First-principles data

Task: estimate the r²SCAN result for orthorhombic CaPdZn2Ga [Imm2].
Answer: absorption of a small sphere in water (400 to 700 nm) 31 μm²/μm³ and absorption of a small sphere in water (700 to 1350 nm) 3.6 μm²/μm³

Q: What does r2SCAN+rVV10 give for tetragonal SrScAs [P4/nmm]?
A: The absorption of a small sphere in water (400 to 700 nm) is 13 μm²/μm³ and the absorption of a small sphere in water (700 to 1350 nm) is 12 μm²/μm³.

Q: What does r²SCAN give for orthorhombic Ca3Rh2Ge7 [Cmmm]?
A: The absorption of a small sphere in water (400 to 700 nm) is 19 μm²/μm³ and the absorption of a small sphere in water (700 to 1350 nm) is 5.5 μm²/μm³.

Task: estimate the r²SCAN result for orthorhombic Y2Au4Al3 [Cmce].
Answer: absorption of a small sphere in water (400 to 700 nm) 21 μm²/μm³ and absorption of a small sphere in water (700 to 1350 nm) 3.9 μm²/μm³

Task: estimate the r²SCAN result for NbW3Mo2 [Imma].
Answer: absorption of a small sphere in water (400 to 700 nm) 10 μm²/μm³ and absorption of a small sphere in water (700 to 1350 nm) 4.2 μm²/μm³

Task: estimate the r²SCAN result for CaHgPb [P63/mmc].
Answer: absorption of a small sphere in water (400 to 700 nm) 21 μm²/μm³ and absorption of a small sphere in water (700 to 1350 nm) 3.2 μm²/μm³

Q: What does r²SCAN give for orthorhombic CuSb [Cmcm]?
A: The absorption of a small sphere in water (400 to 700 nm) is 20 μm²/μm³ and the absorption of a small sphere in water (700 to 1350 nm) is 3.7 μm²/μm³.

Q: What does r²SCAN give for tetragonal Cu15Al4Ge [P4/mmm]?
A: The absorption of a small sphere in water (400 to 700 nm) is 25 μm²/μm³ and the absorption of a small sphere in water (700 to 1350 nm) is 1.8 μm²/μm³.

Task: estimate the r²SCAN result for rhombohedral Sc4MgPdCu2 [R-3m].
Answer: absorption of a small sphere in water (400 to 700 nm) 24 μm²/μm³ and absorption of a small sphere in water (700 to 1350 nm) 8.4 μm²/μm³

Q: What does r2SCAN+rVV10 give for NaTeBr4 [Cccm]?
A: The absorption of a small sphere in water (400 to 700 nm) is 45 μm²/μm³ and the absorption of a small sphere in water (700 to 1350 nm) is 7.4 μm²/μm³.

Task: estimate the r²SCAN result for monoclinic Ga (gallium) [C2/m].
Answer: absorption of a small sphere in water (400 to 700 nm) 3.7 μm²/μm³ and absorption of a small sphere in water (700 to 1350 nm) 1.5 μm²/μm³

Task: estimate the r²SCAN result for orthorhombic YAg6Al6 [Immm].
Answer: absorption of a small sphere in water (400 to 700 nm) 13 μm²/μm³ and absorption of a small sphere in water (700 to 1350 nm) 3.9 μm²/μm³

Q: What does r²SCAN give for orthorhombic La3Pd4Sn4 [Immm]?
A: The absorption of a small sphere in water (400 to 700 nm) is 17 μm²/μm³ and the absorption of a small sphere in water (700 to 1350 nm) is 5.8 μm²/μm³.

Task: estimate the r²SCAN result for cubic NbMnFeSn [F-43m].
Answer: absorption of a small sphere in water (400 to 700 nm) 12 μm²/μm³ and absorption of a small sphere in water (700 to 1350 nm) 4.2 μm²/μm³

Task: estimate the r²SCAN result for orthorhombic SmPdSi [Pnma].
Answer: absorption of a small sphere in water (400 to 700 nm) 19 μm²/μm³ and absorption of a small sphere in water (700 to 1350 nm) 7.4 μm²/μm³

Task: estimate the r²SCAN result for Mg3In2Ga2 [C2/m].
Answer: absorption of a small sphere in water (400 to 700 nm) 5.2 μm²/μm³ and absorption of a small sphere in water (700 to 1350 nm) 1.4 μm²/μm³

Q: What does r²SCAN give for tetragonal Mg2Pd3 [P4/mmm]?
A: The absorption of a small sphere in water (400 to 700 nm) is 25 μm²/μm³ and the absorption of a small sphere in water (700 to 1350 nm) is 4.9 μm²/μm³.

Task: estimate the r²SCAN result for La3IrPt2Sn3 [P-62m].
Answer: absorption of a small sphere in water (400 to 700 nm) 12 μm²/μm³ and absorption of a small sphere in water (700 to 1350 nm) 3.1 μm²/μm³

Task: estimate the r²SCAN result for hexagonal Ni6Sn2Si [P-62m].
Answer: absorption of a small sphere in water (400 to 700 nm) 17 μm²/μm³ and absorption of a small sphere in water (700 to 1350 nm) 3.6 μm²/μm³

Q: What does r²SCAN give for orthorhombic CaIrZn3 [Cmcm]?
A: The absorption of a small sphere in water (400 to 700 nm) is 20 μm²/μm³ and the absorption of a small sphere in water (700 to 1350 nm) is 6.6 μm²/μm³.

Task: estimate the r²SCAN result for monoclinic Nb2O3 (niobium(III) oxide) [C2/c].
Answer: absorption of a small sphere in water (400 to 700 nm) 8.2 μm²/μm³ and absorption of a small sphere in water (700 to 1350 nm) 3.6 μm²/μm³

Task: estimate the r²SCAN result for tetragonal NiGe3P4 [I-42m].
Answer: absorption of a small sphere in water (400 to 700 nm) 9.9 μm²/μm³ and absorption of a small sphere in water (700 to 1350 nm) 2.3 μm²/μm³

Q: What does r2SCAN+rVV10 give for trigonal W2MoTe4S2 [P3m1]?
A: The absorption of a small sphere in water (400 to 700 nm) is 6.6 μm²/μm³ and the absorption of a small sphere in water (700 to 1350 nm) is 0.75 μm²/μm³.

Task: estimate the r²SCAN result for ScRu2In [Fm-3m].
Answer: absorption of a small sphere in water (400 to 700 nm) 15 μm²/μm³ and absorption of a small sphere in water (700 to 1350 nm) 8.5 μm²/μm³